Calculations on CaSnO$_3$ [No. 148] with rigid-ion Morse (force field) yield a conventional cell volume (hexagonal axes) of 401.2 Å³, a number of formula units Z of 6 and a volume per atom of 13.37 Å³. With LDA, we obtain for Ir a conventional cell volume of 55.15 Å³ and a number of atoms in the cell of 4. With r²SCAN, we obtain for Os2B3 [P63/mmc] a conventional cell volume (Z = 2) of 96.06 Å³ and a volume per atom of 9.606 Å³. Calculations on Ba3SrB8O16 [P2] with r2SCAN+rVV10 yield a conventional cell volume of 374.4 Å³, a number of formula units Z of 1 and a volume per atom of 13.37 Å³. With HSE06, we obtain for AgScTe2 [P3m1] a conventional cell volume (4 atoms) of 117.4 Å³. With r²SCAN, we obtain for Pd$_5$AuIn$_6$ [No. 65] a conventional cell volume (24 atoms) of 427.9 Å³ and a volume per atom of 17.83 Å³. With r²SCAN, we obtain for Sc$_3$ZrCu$_2$ [No. 123] a conventional cell volume (Z = 1) of 115.3 Å³. With r2SCAN+U, we obtain for SrMnWO$_6$ [No. 163] a conventional cell volume (Z = 2) of 240.1 Å³ and a volume per atom of 13.34 Å³. Calculations on InAsTe$_3$ [No. 14] with r²SCAN yield a conventional cell volume of 703.0 Å³ and a number of atoms in the cell of 20. With PBEsol, we obtain for alpha-GaF$_3$ a conventional cell volume (hexagonal axes, 24 atoms) of 283.0 Å³. With HSE06, we obtain for Hg$_2$NbSbO$_6$ [No. 5] a conventional cell volume (Z = 2) of 363.0 Å³ and a volume per atom of 18.15 Å³. With LDA, we obtain for C$_{20}$H$_{10}$I$_8$O$_4$ [No. 2] a conventional cell volume (42 atoms) of 640.3 Å³. With HSE06, we obtain for W$_2$CoNi$_2$Si$_4$ [No. 44] a conventional cell volume (18 atoms) of 248.9 Å³ and a volume per atom of 13.83 Å³. Calculations on Ni$_5$Al$_6$ [No. 164] with r²SCAN yield a conventional cell volume (Z = 1) of 138.2 Å³. Calculations on MgCd$_2$InPd$_6$Si$_2$ [No. 160] with HSE03 yield a conventional cell volume (hexagonal axes) of 593.1 Å³ and a number of atoms in the cell of 36. Calculations on GeSn3S7Te [P3m1] with r2SCAN+rVV10 yield a conventional cell volume (12 atoms) of 277.9 Å³. With BEEF-vdW, we obtain for Y2Ti2Rh3 [R-3m] a conventional cell volume (hexagonal axes) of 426.8 Å³ and a number of formula units Z of 3. Calculations on HfTiS$_3$Se [No. 8] with r2SCAN+D3(BJ) yield a conventional cell volume of 258.1 Å³, a number of atoms in the cell of 12 and a volume per atom of 21.50 Å³. Calculations on CaSm$_2$Se$_4$ [No. 122] with HSEsol yield a conventional cell volume (28 atoms) of 667.5 Å³ and a volume per atom of 23.84 Å³. With r2SCAN+U, we obtain for CsTlPuO$_4$ [No. 74] a conventional cell volume of 602.3 Å³ and a number of formula units Z of 4. Calculations on ZrTiSe$_4$ [No. 115] with PBEsol yield a conventional cell volume (6 atoms) of 131.7 Å³. Calculations on Sr$_2$TiSnO$_6$ [No. 123] with PBEsol yield a conventional cell volume of 126.1 Å³ and a number of atoms in the cell of 10. With r²SCAN, we obtain for Ba4B2O6BrCl [P3m1] a conventional cell volume of 287.4 Å³ and a number of formula units Z of 1. Calculations on LaBS$_3$ [No. 33] with r²SCAN yield a conventional cell volume (20 atoms) of 425.8 Å³.